DFT results

r²SCAN, harmonic predicts that MgBaSi (Pnma, #62) has a vibrational entropy at 298 K by r2SCAN of 106.5 J/(mol K), a lowest phonon among the waves that double the cell (negative if imaginary) by r2SCAN of 42 cm⁻¹, a highest phonon at Γ without the LO shift by r2SCAN of 265 cm⁻¹, a mean phonon frequency by r2SCAN of 160 cm⁻¹, a zero-point energy by r2SCAN of 29.7 meV per atom and a most imaginary phonon (negative, or 0 if there is none) by r2SCAN of 0 cm⁻¹.